First-principles data

We ran r2SCAN on YAl₆ in No. 125 and found that its spectral width of the indefinite-permittivity range is 0.00 eV and its mean interband ε″ (800–2500 nm) is 58. We ran r2SCAN on Ba2Au4Zn3Ge in P-4m2 and found that its spectral width of the indefinite-permittivity range is 0.00 eV and its mean interband ε″ (800–2500 nm) is 45. When La3Cu2Ga7 in R-3m is calculated with r2SCAN, the spectral width of the indefinite-permittivity range is 0.00 eV and the mean interband ε″ (800–2500 nm) is 42. When ZnIn₂Ga₃ in No. 8 is calculated with r2SCAN, the spectral width of the indefinite-permittivity range is 0.00 eV and the mean interband ε″ (800–2500 nm) is 85.